First-principles data

compound & symmetry & system & functional & remark & result \\
\hline
TbSb2 & Cmce & - & r²SCAN+rVV10 & 4f levels left out & energy above the convex hull 28 meV per atom; Fermi-level density of states 0.25 per eV per atom; unrenormalized Sommerfeld coefficient γ$_{0}$ 1.74 mJ/(mol K²); calculated density 8.10 g/cm^3; formation energy with SOC -0.914 eV per atom \\
Ni$_{7}$AlAs$_{2}$ & I4/mmm & - & DFT-r2SCAN & - & energy above the convex hull 24 meV per atom; E$_{coh}$ per atom 4.50 eV per atom; Fermi-level density of states 0.34 per eV per atom; unrenormalized Sommerfeld coefficient γ$_{0}$ 8.0 mJ/(mol K²); calculated density 7.95 g/cm^3 \\
TiPtIn & P6$_{3}$/mmc & - & PBEsol+DMFT & - & γ 5.982 mJ/(mol K²) \\
Nb$_{3}$WS$_{6}$ & R3 & - & PBEsol+DMFT & - & γ 19.62 mJ/(mol K²) \\
ZnGa$_{2}$Al$_{4}$ & R-3m & - & DFT-r2SCAN & - & energy above the convex hull 65 meV per atom; E$_{coh}$ per atom 3.01 eV per atom; Fermi-level density of states 0.35 per eV per atom; unrenormalized Sommerfeld coefficient γ$_{0}$ 5.74 mJ/(mol K²); calculated density 4.63 g/cm^3 \\
Co$_{2}$Ni$_{2}$Cu$_{3}$ & Imm2 & -1% [001] uniaxial strain & PBEsol+DMFT & - & γ 121.10 mJ/(mol K²) \\
BaLa$_{2}$PdO$_{5}$ & P4/mbm & - & DFT-r2SCAN & - & constant-volume heat capacity (Cv, 50 K) 50.4 J/(mol K); constant-volume heat capacity (Cv, 100 K) 108.0 J/(mol K); constant-volume heat capacity (Cv, 200 K) 167.4 J/(mol K); constant-volume heat capacity (Cv, 298 K) 191.7 J/(mol K); constant-volume heat capacity (Cv, 600 K) 215.1 J/(mol K); constant-volume heat capacity (Cv, 1000 K) 220.5 J/(mol K) \\
Hf$_{4}$IrCu & Cmmm & - & DFT-r2SCAN & - & energy above the convex hull 28 meV per atom; E$_{coh}$ per atom 6.53 eV per atom; Fermi-level density of states 0.44 per eV per atom; unrenormalized Sommerfeld coefficient γ$_{0}$ 6.24 mJ/(mol K²); calculated density 14.45 g/cm^3; formation energy with SOC -0.458 eV per atom \\